Calculated properties

trigonal LiV₃S₄ (P3̄m1, no. 164) by r2SCAN -> cell volume (8 atoms) 126.0 Å³
cubic UGe₃ (Pm3̄m, no. 221) by r2SCAN -> volume of the conventional unit cell (Z = 1) 72.83 Å³, volume per atom 18.21 Å³
orthorhombic FeVO₄ (Cmcm, no. 63) by r2SCAN+U -> conventional cell volume 286.6 Å³, number of formula units Z 4
cubic PbTiO3 (Pm-3m) by PET-OMat-S (machine-learned potential) -> conventional cell volume (Z = 1) 62.60 Å³
tetragonal Mg₃MnO₄ (I4/mmm, no. 139) by r2SCAN+U -> unit-cell volume 156.8 Å³, number of atoms in the cell 16, volume per atom 9.800 Å³
orthorhombic Sr₃Hf₂O₇ (Ccce, no. 68) by r2SCAN -> cell volume V (Z = 4) 698.4 Å³
wurtzite MgS (P6₃mc, no. 186) by MACE-MPA-0 (machine-learned potential) -> conventional cell volume 92.78 Å³, number of formula units Z 2
tetragonal Ca₂LaCBi (P4/mmm, no. 123) by r2SCAN+rVV10 -> cell volume V (5 atoms) 130.2 Å³, volume per atom 26.05 Å³
cubic SmMgNi₄ (F4̄3m, no. 216) by r2SCAN -> volume of the unit cell (Z = 4) 340.6 Å³
trigonal NiCuAl₃ (P3̄m1, no. 164) by r2SCAN -> cell volume V (Z = 2) 140.5 Å³, volume per atom 14.05 Å³
monoclinic Cu₃ScGa₂O₆ (C2/m, no. 12) by PET-OMAD-S (machine-learned potential) -> unit cell volume 274.8 Å³, number of formula units Z 2, volume per atom 11.45 Å³
rock-salt YAs (Fm-3m) by AM05 -> unit cell volume 190.3 Å³, number of formula units Z 4